DFT-PBEsol gives ⅓ As + ⅓ H + ⅓ Sb on Si(111) at +1.4% strain a grafting energy of -0.412 eV per site.